First-principles data

r²SCAN run on half-Heusler PtHoSb, at 600 K finished: 50% thermal conductivity accumulation frequency at 100 nm grain size = 65 cm⁻¹, 90% thermal conductivity accumulation frequency at 100 nm grain size = 135 cm⁻¹
r²SCAN run on lithium magnesium aluminum hydride LiMgAlH6 (P321, trigonal), at 600 K finished: 50% thermal conductivity accumulation frequency at 100 nm grain size = 102 cm⁻¹, 90% thermal conductivity accumulation frequency at 100 nm grain size = 201 cm⁻¹
r²SCAN run on ZrPN3 (C2/c, monoclinic), at 300 K finished: 50% thermal conductivity accumulation frequency at 100 nm grain size = 122 cm⁻¹, 90% thermal conductivity accumulation frequency at 100 nm grain size = 414 cm⁻¹
r²SCAN run on LiTaO2 (P63/mmc), at 300 K finished: 50% thermal conductivity accumulation frequency at 100 nm grain size = 166 cm⁻¹, 90% thermal conductivity accumulation frequency at 100 nm grain size = 239 cm⁻¹
r²SCAN run on FePSe (P21/c), at 600 K finished: 50% thermal conductivity accumulation frequency at 100 nm grain size = 127 cm⁻¹, 90% thermal conductivity accumulation frequency at 100 nm grain size = 264 cm⁻¹
r²SCAN+rVV10 run on In4HgAs4Se (R3m, rhombohedral), at 600 K finished: 50% thermal conductivity accumulation frequency at 100 nm grain size = 53 cm⁻¹, 90% thermal conductivity accumulation frequency at 100 nm grain size = 114 cm⁻¹
r²SCAN run on CeScS3 (Pnma), at 300 K finished: 50% thermal conductivity accumulation frequency at 100 nm grain size = 59 cm⁻¹, 90% thermal conductivity accumulation frequency at 100 nm grain size = 239 cm⁻¹
r²SCAN+U run on VO2 (Pnma), at 600 K finished: 50% thermal conductivity accumulation frequency at 100 nm grain size = 101 cm⁻¹, 90% thermal conductivity accumulation frequency at 100 nm grain size = 363 cm⁻¹
r²SCAN run on nickel chromium titanium sulfide NiCrTiS4 (Imma, orthorhombic), at 600 K finished: 50% thermal conductivity accumulation frequency at 100 nm grain size = 65 cm⁻¹, 90% thermal conductivity accumulation frequency at 100 nm grain size = 179 cm⁻¹
r²SCAN+rVV10 run on barium calcium arsenide BaCa2As2 (P-3m1, trigonal), at 300 K finished: 50% thermal conductivity accumulation frequency at 100 nm grain size = 60 cm⁻¹, 90% thermal conductivity accumulation frequency at 100 nm grain size = 125 cm⁻¹
r²SCAN run on Nd2SiO4Se (Pbcm, orthorhombic), at 600 K finished: 50% thermal conductivity accumulation frequency at 100 nm grain size = 71 cm⁻¹, 90% thermal conductivity accumulation frequency at 100 nm grain size = 374 cm⁻¹
r²SCAN run on IrAsSe (Pca21), at 300 K finished: 50% thermal conductivity accumulation frequency at 100 nm grain size = 91 cm⁻¹, 90% thermal conductivity accumulation frequency at 100 nm grain size = 173 cm⁻¹
r²SCAN run on lithium aluminum silicide LiAlSi (F-43m, cubic), at 300 K finished: 50% thermal conductivity accumulation frequency at 100 nm grain size = 164 cm⁻¹, 90% thermal conductivity accumulation frequency at 100 nm grain size = 271 cm⁻¹
r²SCAN run on CuTlAsO4 (C2/c, monoclinic), at 300 K finished: 50% thermal conductivity accumulation frequency at 100 nm grain size = 67 cm⁻¹, 90% thermal conductivity accumulation frequency at 100 nm grain size = 333 cm⁻¹
r²SCAN run on GaOF (P4_12_12, tetragonal), at 300 K finished: 50% thermal conductivity accumulation frequency at 100 nm grain size = 102 cm⁻¹, 90% thermal conductivity accumulation frequency at 100 nm grain size = 244 cm⁻¹
r²SCAN run on CuGaSeS (Cc), at 600 K finished: 50% thermal conductivity accumulation frequency at 100 nm grain size = 47 cm⁻¹, 90% thermal conductivity accumulation frequency at 100 nm grain size = 91 cm⁻¹
r²SCAN run on thiospinel CoRh2S4 (Fd-3m), at 300 K finished: 50% thermal conductivity accumulation frequency at 100 nm grain size = 86 cm⁻¹, 90% thermal conductivity accumulation frequency at 100 nm grain size = 152 cm⁻¹
r²SCAN run on MgBaB2O5 (P2_1/c, monoclinic), at 600 K finished: 50% thermal conductivity accumulation frequency at 100 nm grain size = 54 cm⁻¹, 90% thermal conductivity accumulation frequency at 100 nm grain size = 294 cm⁻¹
r²SCAN+rVV10 run on Mn3Si2Te6 (P-31c, trigonal), at 600 K finished: 50% thermal conductivity accumulation frequency at 100 nm grain size = 37 cm⁻¹, 90% thermal conductivity accumulation frequency at 100 nm grain size = 83 cm⁻¹
r²SCAN run on AlSeO4F (C2/c, monoclinic), at 300 K finished: 50% thermal conductivity accumulation frequency at 100 nm grain size = 105 cm⁻¹, 90% thermal conductivity accumulation frequency at 100 nm grain size = 361 cm⁻¹
r²SCAN+U run on MgNi2F6 (P-31m), at 600 K finished: 50% thermal conductivity accumulation frequency at 100 nm grain size = 114 cm⁻¹, 90% thermal conductivity accumulation frequency at 100 nm grain size = 298 cm⁻¹
r²SCAN run on Rb2W3O12Te (P31c, trigonal), at 300 K finished: 50% thermal conductivity accumulation frequency at 100 nm grain size = 64 cm⁻¹, 90% thermal conductivity accumulation frequency at 100 nm grain size = 329 cm⁻¹
r²SCAN run on HgGa4P4Se (R3m), at 600 K finished: 50% thermal conductivity accumulation frequency at 100 nm grain size = 92 cm⁻¹, 90% thermal conductivity accumulation frequency at 100 nm grain size = 152 cm⁻¹
r²SCAN run on calcium lanthanum niobium oxide Ca2LaNbO6 (R3, rhombohedral), at 600 K finished: 50% thermal conductivity accumulation frequency at 100 nm grain size = 56 cm⁻¹, 90% thermal conductivity accumulation frequency at 100 nm grain size = 230 cm⁻¹